* β-BiI: PET-MAD-S 1.6+D3(BJ) (machine-learned potential) volume of the unit cell (Z = 8) 650.0 Å³
* eta-Ta2N3 (space group Pnma): DFT-PBEsol unit cell volume 196.3 Å³, number of formula units Z 4, volume per atom 9.813 Å³
* Al4AgNi2 (space group I4mm): PET-OMat-S (machine-learned potential) cell volume V (Z = 2) 196.7 Å³
* LuYO3 (space group P3m1): DFT-PBEsol conventional cell volume (Z = 1) 63.56 Å³
* Al3In2P4As (space group Imm2): PET-OMAD-S (machine-learned potential) unit cell volume 454.5 Å³, number of formula units Z 2
* Ga6PdCe (space group P4/mmm): MS2 conventional cell volume (8 atoms) 146.0 Å³
* Ta2CSe2 (space group C2/m): rVV10 volume of the conventional unit cell (Z = 2) 179.2 Å³
* NaBeAs (space group P63/mmc): DFT-r2SCAN unit-cell volume 112.0 Å³, number of atoms in the cell 6
* Fe3Na5As2O10 (space group P1): r2SCAN+U volume of the conventional unit cell 440.8 Å³, number of atoms in the cell 40
* Co2Ce2Si3Ge3 (space group C2): DFT-PBEsol unit cell volume (20 atoms) 330.2 Å³
* NbN (space group Fm-3m): WC unit-cell volume (8 atoms) 85.10 Å³, volume per atom 10.64 Å³
* AgIrW2 (space group Pmm2): DFT-PBE conventional cell volume (4 atoms) 62.69 Å³
* Au2ThSi2 (space group I4/mmm): DFT-r2SCAN unit-cell volume (Z = 2) 191.5 Å³
* CoLi2F4 (space group C2/m): r2SCAN+U unit cell volume (28 atoms) 290.1 Å³
* IrLiK2F6 (space group Fm-3m): DFT-r2SCAN conventional cell volume (40 atoms) 524.0 Å³
* AlAgRuTi (space group I-4m2): PET-OMat-S (machine-learned potential) unit cell volume 122.9 Å³, number of formula units Z 2
* ZnPbI4 (space group P3m1): PBE+D3(BJ) unit cell volume (Z = 1) 216.0 Å³, volume per atom 36.01 Å³
* GaInNAs (space group R3m): DFT-PBEsol volume of the conventional unit cell (hexagonal axes, Z = 6) 453.8 Å³
* CuAlSe2 (space group P42/m): SOGGA conventional cell volume (8 atoms) 191.0 Å³
* FeCuSr2O3Se (space group P4/nmm): PET-OMat-S (machine-learned potential) volume of the unit cell 255.4 Å³, number of atoms in the cell 16
* VAg3 (space group Pm-3m): DFT-PBE conventional cell volume (Z = 1) 70.67 Å³, volume per atom 17.67 Å³
* AlRu (space group P2_13): DFT (LDA) unit cell volume 107.6 Å³, number of formula units Z 4, volume per atom 13.45 Å³
* Y2S3 (space group Fddd): DFT-r2SCAN volume of the conventional unit cell 2086 Å³, number of atoms in the cell 80
* GeF4 (space group I-43m): CHGNet 0.3.0+D3(BJ) (machine-learned potential) unit-cell volume 158.0 Å³, number of formula units Z 2, volume per atom 15.80 Å³